Computed values

Task: estimate the r²SCAN result for Zr2CoRu (P4/mmm).
Answer: E_f -0.5 eV atom⁻¹

Q: What does r²SCAN+rVV10 give for Ca5Ga2Sb6 (Pbam)?
A: The E_f is -0.9 eV atom⁻¹.